Simulation summary

formula; symmetry; functional; remark; result
TiSBr; Pmmn, No. 59; rev-vdW-DF2; -; total magnetic moment 0.00 μB per formula unit
TaTc2Ga; Fm-3m; PBEsol; -; magnetic moment per formula unit 0.00 μB
KInP2; P-421m, No. 113; r2SCAN+rVV10; -; total magnetic moment 0.00 μB/formula unit
NbNiSi; Pnma, No. 62; r2SCAN; -; total magnetic moment 0.00 μB per formula unit
MoSn2; P6222, No. 180; r2SCAN; -; net moment per formula unit 0.00 μB
MnTaN2; P-6m2, No. 187; PBE; not the ground state; magnetic moment 2.28 μB/formula unit
MnFeO2; I-42d, No. 122; r2SCAN+U; the magnetic order is undecided; total magnetic moment 1.0 μB/formula unit
Cr3Pt13; Amm2, No. 38; PBEsol; not the ground state; total magnetic moment 7.10 μB/formula unit
Nb2CrMn3Ru6; C2/m, No. 12; BEEF-vdW; another spin order may be lower; total spin moment 12.82 μB/formula unit
Ba3Cr2MoO9; P63/mmc; r2SCAN+U; -; net magnetic moment 0.00 μB/formula unit
SrVNiAs2; I-4m2; N12; other calculations of this phase find no net moment; net magnetic moment 0.88 μB/formula unit
Y2ScGa2; C2/m, No. 12; r2SCAN; -; magnetic moment 1.05 μB/formula unit
Sr8Y3Cu8InNb4O32; P1, No. 1; r2SCAN; -; M_tot per f.u. 0.00 μB
Hg3O; P-1, No. 2; r2SCAN+rVV10; -; M_tot per f.u. 0.00 μB
cadmium germanium phosphide chalcopyrite; -; r2SCAN+rVV10; -; total spin moment 0.00 μB per formula unit
Ge3Se4Br4; P-42m; r2SCAN+rVV10; -; total spin moment 0.00 μB per formula unit